Calculated properties

| formula | space group | system | method | remark | result | expt. |
|---|---|---|---|---|---|---|
| Ni$_3$In$_2$Te$_2$ | No. 12 | - | PBEsol+DMFT | - | electronic specific heat coefficient 7.826 mJ/(mol K²) | - |
| a-Si:H (73 at.% Si and 27 at.% H, 2.090 g/cc) | - | - | r2SCAN+rVV10 | a learned potential made the glass | phonon entropy S$_{ph}$ (T = 300 K) 2.02 k_B per atom; zero-point energy 99.2 meV/atom | - |
| Mg$_9$Si$_5$ | No. 167 | - | r²SCAN | - | energy above hull (E$_{hull}$) 91 meV/atom; E$_{coh}$ 2.87 eV per atom; total DOS at the Fermi energy 0.04 per eV per atom; γ$_{band}$ 1.4 mJ/(mol K²); theoretical density 2.21 g/cm3 | - |
| Y$_6$Pd$_2$Zn | No. 71 | - | r²SCAN | - | energy above hull (E$_{hull}$) 17 meV/atom; E$_{coh}$ 4.31 eV per atom; total DOS at the Fermi energy 0.98 per eV per atom; γ$_{band}$ 20.70 mJ/(mol K²); theoretical density 5.73 g/cm3 | - |
| rock-salt barium oxide (BaO) | - | - | r²SCAN | - | average linear thermal expansion coefficient at room temperature 14.42 10⁻⁶/K; Grüneisen coefficient at a temperature of 300 K 1.802; isobaric heat capacity C$_p$ at room temperature 48.00 J/(mol K); 298.15 K entropy 71.86 J/(mol K) | linear thermal expansion coefficient 17.8 10⁻⁶/K (mean), Grüneisen parameter 1.56, heat capacity 47.78 J/(mol K), standard entropy 70.42 J/(mol K) (298 K) |
| FeSn$_2$:Au,Pb (4 Au_Fe per 8 Fe sites, 8 Pb_Sn per 16 Sn sites) | - | - | r²SCAN | it fails the test of stability | relative volume of formation -5.32 %; formation enthalpy 0.0830 eV/atom; signed distance to the convex hull of competing phases (negative if stable) 0.17 eV/atom | - |
| Au$_2$SnTe$_3$ | No. 12 | - | r2SCAN+rVV10 | - | energy above hull (E$_{hull}$) 120 meV/atom; E$_{coh}$ 3.13 eV per atom; total DOS at the Fermi energy 0.44 per eV per atom; γ$_{band}$ 6.18 mJ/(mol K²); theoretical density 8.33 g/cm3; ΔH$_f$ (incl. SOC) -0.025 eV per atom | - |
| gadolinium scandate (GdScO3) | No. 62 | - | r2SCAN, quasi-harmonic to first order, at constant pressure, with the electrons' part, if any | - | r2SCAN-calculated heat capacity Cp at room temperature 101.0 J/(mol K) | - |
| cobalt carbodiimide (CoCN2) | No. 194 | -3% biaxial (0001) strain at constant perpendicular cell length | PBEsol+DMFT | - | electronic specific heat coefficient 4.332 mJ/(mol K²) | - |
| ScNiSi$_2$ | No. 63 | - | r²SCAN | - | energy above hull (E$_{hull}$) 0.0 meV/atom; E$_{coh}$ 5.28 eV per atom; total DOS at the Fermi energy 0.36 per eV per atom; γ$_{band}$ 3.40 mJ/(mol K²); theoretical density 4.51 g/cm3 | - |
| Ca$_2$NiSi$_3$ | No. 69 | - | r²SCAN | - | energy above hull (E$_{hull}$) 8 meV/atom; E$_{coh}$ 4.41 eV per atom; total DOS at the Fermi energy 0.37 per eV per atom; γ$_{band}$ 5.22 mJ/(mol K²); theoretical density 3.11 g/cm3 | - |
| BaMgBi2 | I4/mmm | - | r2SCAN+rVV10 | - | E$_{coh}$ 3.10 eV per atom; total DOS at the Fermi energy 0.18 per eV per atom; γ$_{band}$ 1.76 mJ/(mol K²); theoretical density 7.09 g/cm3; ΔH$_f$ (incl. SOC) -0.806 eV per atom | - |
| Mn2(PO4)Cl | Pna21 | - | r2SCAN+U | - | S$_{vib}$(50 K) 14.4 J/(mol K); S$_{vib}$(100 K) 51.2 J/(mol K); S$_{vib}$(200 K) 120.0 J/(mol K); S$_{vib}$(298 K) 173.6 J/(mol K); S$_{vib}$(600 K) 288.8 J/(mol K); S$_{vib}$(1000 K) 384.0 J/(mol K) | - |
| Sc$_6$PS$_3$ | No. 11 | - | r²SCAN | - | energy above hull (E$_{hull}$) 46 meV/atom; E$_{coh}$ 5.23 eV per atom; total DOS at the Fermi energy 0.57 per eV per atom; γ$_{band}$ 13.5 mJ/(mol K²); theoretical density 3.42 g/cm3 | - |
| LaAgO$_2$ | No. 194 | - | r²SCAN | - | S$_{vib}$(50 K) 20.0 J/(mol K); S$_{vib}$(100 K) 46.4 J/(mol K); S$_{vib}$(200 K) 90.0 J/(mol K); S$_{vib}$(298 K) 122.0 J/(mol K); S$_{vib}$(600 K) 186.4 J/(mol K); S$_{vib}$(1000 K) 236.0 J/(mol K) | - |
| Y5Co2In2 | P-1 | - | r²SCAN | - | energy above hull (E$_{hull}$) 124 meV/atom; E$_{coh}$ 4.14 eV per atom; total DOS at the Fermi energy 0.51 per eV per atom; γ$_{band}$ 10.89 mJ/(mol K²); theoretical density 5.84 g/cm3 | - |